Calculated properties

Compound & Symmetry & System & experiment & Functional & Remark & Result \\
\hline
La8FeNi2 & C2/m & - & - & r2SCAN & - & hull distance 120 meV/atom; E$_{coh}$ 4.13 eV atom⁻¹; D(E$_F$) 0.97 per eV per atom; unenhanced Sommerfeld coefficient γ 25.2 mJ/(mol K²); D$_{calc}$ 6.10 g/cm^3 \\
Sc3CoIn & P63/mmc & -2.4% uniaxial strain along [1-100] & - & PBEsol+DMFT & - & Sommerfeld coefficient 12.660 mJ/(mol K²) \\
TaNbRhIr & I-4m2 & - & - & r2SCAN & - & hull distance 39 meV/atom; E$_{coh}$ 7.30 eV atom⁻¹; D(E$_F$) 0.68 per eV per atom; unenhanced Sommerfeld coefficient γ 6.36 mJ/(mol K²); D$_{calc}$ 15.02 g/cm^3; E$_{form}$ (SOC) -0.564 eV atom⁻¹ \\
Co$_3$Ni & No. 59 & - & - & r2SCAN & - & hull distance 6 meV/atom; E$_{coh}$ 4.72 eV atom⁻¹; D(E$_F$) 0.54 per eV per atom; unenhanced Sommerfeld coefficient γ 5.12 mJ/(mol K²); D$_{calc}$ 9.23 g/cm^3 \\
ordered W$_{0.25}$Mo$_{0.75}$ & No. 12 & - & - & PBEsol+DMFT & - & Sommerfeld coefficient 1.374 mJ/(mol K²) \\
LiMg(NH$_3$)$_2$(BH$_4$)$_3$ & No. 176 & - & - & r2SCAN & - & constant-volume heat capacity (Cv, 50 K) 42 J/(mol K); constant-volume heat capacity (Cv, 100 K) 118 J/(mol K); constant-volume heat capacity (Cv, 200 K) 210 J/(mol K); constant-volume heat capacity (Cv, 298 K) 262 J/(mol K); constant-volume heat capacity (Cv, 600 K) 380 J/(mol K); constant-volume heat capacity (Cv, 1000 K) 472 J/(mol K) \\
PrPdZn & P-62m & - & - & r2SCAN & - & constant-volume heat capacity (Cv, 50 K) 39.0 J/(mol K); constant-volume heat capacity (Cv, 100 K) 62.1 J/(mol K); constant-volume heat capacity (Cv, 200 K) 71.4 J/(mol K); constant-volume heat capacity (Cv, 298 K) 73.2 J/(mol K); constant-volume heat capacity (Cv, 600 K) 74.4 J/(mol K); constant-volume heat capacity (Cv, 1000 K) 74.7 J/(mol K) \\
Cs$_2$LiAl$_3$F$_{12}$ & No. 166 & - & - & r2SCAN & - & constant-volume heat capacity (Cv, 50 K) 79 J/(mol K); constant-volume heat capacity (Cv, 100 K) 166 J/(mol K); constant-volume heat capacity (Cv, 200 K) 293 J/(mol K); constant-volume heat capacity (Cv, 298 K) 358 J/(mol K); constant-volume heat capacity (Cv, 600 K) 421 J/(mol K); constant-volume heat capacity (Cv, 1000 K) 439 J/(mol K) \\
CoRhSn4 & C2/c & - & - & r2SCAN & - & hull distance 137 meV/atom; E$_{coh}$ 3.94 eV atom⁻¹; D(E$_F$) 0.29 per eV per atom; unenhanced Sommerfeld coefficient γ 4.14 mJ/(mol K²); D$_{calc}$ 8.29 g/cm^3; E$_{form}$ (SOC) -0.064 eV atom⁻¹ \\
W$_4$Nb & No. 2 & - & - & PBEsol+DMFT & - & Sommerfeld coefficient 4.450 mJ/(mol K²) \\
LaRu2Si2N & I4/mmm & - & - & r2SCAN & - & hull distance 5 meV/atom; E$_{coh}$ 6.14 eV atom⁻¹; D(E$_F$) 0.22 per eV per atom; unenhanced Sommerfeld coefficient γ 3.12 mJ/(mol K²); D$_{calc}$ 7.10 g/cm^3 \\
Zr$_2$Rh & No. 139 & - & - & r2SCAN & - & hull distance 0.0 meV/atom; E$_{coh}$ 6.20 eV atom⁻¹; D(E$_F$) 0.73 per eV per atom; unenhanced Sommerfeld coefficient γ 5.16 mJ/(mol K²); D$_{calc}$ 8.20 g/cm^3 \\
Y4AuTe & Pnma & - & - & r2SCAN & - & hull distance 44 meV/atom; E$_{coh}$ 4.54 eV atom⁻¹; D(E$_F$) 0.68 per eV per atom; unenhanced Sommerfeld coefficient γ 9.66 mJ/(mol K²); D$_{calc}$ 6.83 g/cm^3; E$_{form}$ (SOC) -0.858 eV atom⁻¹ \\
Pd2TiSb & P4/mmm & - & - & r2SCAN & - & hull distance 129 meV/atom; E$_{coh}$ 4.37 eV atom⁻¹; D(E$_F$) 0.51 per eV per atom; unenhanced Sommerfeld coefficient γ 4.76 mJ/(mol K²); D$_{calc}$ 9.53 g/cm^3; E$_{form}$ (SOC) -0.510 eV atom⁻¹ \\
Rh3NiGa2 & P-3m1 & +1.5% shear strain between [0001] and [11-20] & - & PBEsol+DMFT & - & Sommerfeld coefficient 26.838 mJ/(mol K²) \\
fcc Rh & - & - & linear thermal expansion coefficient 8.5 10⁻⁶/K (fcc, 293 to 373 K), Grüneisen parameter 2.29 (298 K), heat capacity 25.4 J/(mol K) (fcc, 273 K), standard entropy 31.54 J/(mol K) (fcc, 298.15 K) & PET-OMAD-S (machine-learned potential) & - & average linear CTE at 300 K 8.266 ×10⁻⁶ K⁻¹; mean Gruneisen parameter ⟨γ⟩ (300 K) 2.366; constant-pressure heat capacity at 300 K 23.80 J/(mol K); entropy at 298.15 K 29.80 J/(mol K) \\
LiTiSe$_2$ & No. 166 & at the lattice parameters of LiCrSe$_2$ & - & PBEsol+DMFT & - & Sommerfeld coefficient 14.764 mJ/(mol K²) \\
ZrOS & P213 & - & - & r2SCAN & - & vibrational contribution to the entropy at 50 K 3.0 J/(mol K); vibrational contribution to the entropy at 100 K 13.8 J/(mol K); vibrational contribution to the entropy at 200 K 40.8 J/(mol K); vibrational contribution to the entropy at 298 K 63.3 J/(mol K); vibrational contribution to the entropy at 600 K 110.4 J/(mol K); vibrational contribution to the entropy at 1000 K 147.3 J/(mol K) \\
Ba2CuAgAu6 & C2/m & - & - & r2SCAN & - & hull distance 73 meV/atom; E$_{coh}$ 3.59 eV atom⁻¹; D(E$_F$) 0.32 per eV per atom; unenhanced Sommerfeld coefficient γ 7.5 mJ/(mol K²); D$_{calc}$ 11.03 g/cm^3; E$_{form}$ (SOC) -0.449 eV atom⁻¹ \\
InGaWO$_6$ & No. 163 & - & - & r2SCAN & - & constant-volume heat capacity (Cv, 50 K) 25.2 J/(mol K); constant-volume heat capacity (Cv, 100 K) 66.6 J/(mol K); constant-volume heat capacity (Cv, 200 K) 130.5 J/(mol K); constant-volume heat capacity (Cv, 298 K) 167.4 J/(mol K); constant-volume heat capacity (Cv, 600 K) 207.0 J/(mol K); constant-volume heat capacity (Cv, 1000 K) 217.8 J/(mol K) \\
Mg$_2$Au$_6$Ga & No. 136 & - & - & r2SCAN & - & hull distance 24 meV/atom; E$_{coh}$ 3.35 eV atom⁻¹; D(E$_F$) 0.22 per eV per atom; unenhanced Sommerfeld coefficient γ 4.68 mJ/(mol K²); D$_{calc}$ 14.04 g/cm^3; E$_{form}$ (SOC) -0.374 eV atom⁻¹ \\
Ti2Au2C & R-3m & - & - & r2SCAN & - & hull distance 64 meV/atom; E$_{coh}$ 5.39 eV atom⁻¹; D(E$_F$) 0.34 per eV per atom; unenhanced Sommerfeld coefficient γ 4.05 mJ/(mol K²); D$_{calc}$ 11.34 g/cm^3; E$_{form}$ (SOC) -0.624 eV atom⁻¹ \\
Hf$_8$NiCo$_3$ & No. 123 & - & - & PBEsol+DMFT & - & Sommerfeld coefficient 48.76 mJ/(mol K²) \\
La$_2$Cu$_4$Ge$_3$Si & No. 115 & - & - & r2SCAN & - & hull distance 45 meV/atom; E$_{coh}$ 4.53 eV atom⁻¹; D(E$_F$) 0.35 per eV per atom; unenhanced Sommerfeld coefficient γ 8.1 mJ/(mol K²); D$_{calc}$ 7.25 g/cm^3 \\
ScMn10Si2 & Cmcm & - & - & r2SCAN & - & hull distance 49 meV/atom; E$_{coh}$ 3.71 eV atom⁻¹; D(E$_F$) 0.74 per eV per atom; unenhanced Sommerfeld coefficient γ 22.9 mJ/(mol K²); D$_{calc}$ 5.91 g/cm^3 \\
melt-quenched amorphous SiSe (atomic ratio Si:Se = 33:67) & - & - & - & r2SCAN+rVV10 & a learned potential made the glass & phonon entropy at 300 K 4.16 k_B per atom; energy of zero-point motion 39.8 meV/atom \\
ordered W$_{0.5}$Mo$_{0.5}$ & No. 8 & - & - & r2SCAN & - & hull distance 11 meV/atom; E$_{coh}$ 6.80 eV atom⁻¹; D(E$_F$) 0.44 per eV per atom; unenhanced Sommerfeld coefficient γ 1.04 mJ/(mol K²); D$_{calc}$ 14.72 g/cm^3; E$_{form}$ (SOC) 0.011 eV atom⁻¹ \\
Cu$_3$Sn & No. 194 & - & Cu3Sn (orthorhombic Cu3Ti type, Pmmn): density 8.9 g/cm³; Cu3Sn (phase not stated): formation enthalpy -8 kcal/mol (298 K) & r2SCAN & - & hull distance 26 meV/atom; E$_{coh}$ 3.71 eV atom⁻¹; D(E$_F$) 0.25 per eV per atom; unenhanced Sommerfeld coefficient γ 2.32 mJ/(mol K²); D$_{calc}$ 9.14 g/cm^3; E$_{form}$ (SOC) 0.028 eV atom⁻¹ \\
Mn$_2$CoIr & No. 119 & - & - & r2SCAN & - & hull distance 79 meV/atom; E$_{coh}$ 4.83 eV atom⁻¹; D(E$_F$) 0.65 per eV per atom; unenhanced Sommerfeld coefficient γ 6.12 mJ/(mol K²); D$_{calc}$ 11.46 g/cm^3; E$_{form}$ (SOC) -0.251 eV atom⁻¹ \\
melt-quenched amorphous MoWSiB (atomic ratio Mo:W:Si:B = 34:16:10:40) & - & - & - & r2SCAN & a learned potential made the glass & total DOS at the Fermi level 0.42 per eV per atom; bare electronic specific heat coefficient 1.19 ×10⁻⁴ k_B/K per atom \\
Zr$_3$Pt$_{12}$Ga & No. 123 & - & - & r2SCAN & - & hull distance 1 meV/atom; E$_{coh}$ 6.47 eV atom⁻¹; D(E$_F$) 0.29 per eV per atom; unenhanced Sommerfeld coefficient γ 10.9 mJ/(mol K²); D$_{calc}$ 17.48 g/cm^3; E$_{form}$ (SOC) -0.931 eV atom⁻¹ \\
Nb$_7$Ga$_3$ & No. 12 & - & - & r2SCAN & - & hull distance 75 meV/atom; E$_{coh}$ 5.62 eV atom⁻¹; D(E$_F$) 0.61 per eV per atom; unenhanced Sommerfeld coefficient γ 14.4 mJ/(mol K²); D$_{calc}$ 8.38 g/cm^3 \\